SCAN run on SiGe in #156 finished: unit-cell volume = 170.5 Å³, number of formula units Z = 4, volume per atom = 21.32 Å³
LDA run on AlBN2 in #115 finished: unit-cell volume = 31.60 Å³, number of atoms in the cell = 4, volume per atom = 7.900 Å³
PBE run on PbGe3Si2N8 in Pm finished: unit-cell volume = 178.8 Å³, number of atoms in the cell = 14
PET-OMAD-S (machine-learned potential) run on gallium(III) oxide in #160 finished: unit-cell volume (hexagonal axes, Z = 3) = 154.3 Å³
r2SCAN run on CaVC in Cmme finished: unit-cell volume = 3217 Å³, number of formula units Z = 52, volume per atom = 20.62 Å³
r2SCAN run on Li4CuZnO4 in #25 finished: unit-cell volume (20 atoms) = 189.6 Å³
r2SCAN run on Y2SnBi in Cmcm finished: unit-cell volume = 474.1 Å³, number of formula units Z = 4
r2SCAN run on Hf2Ni2Au in P4/mbm finished: unit-cell volume = 157.4 Å³, number of formula units Z = 2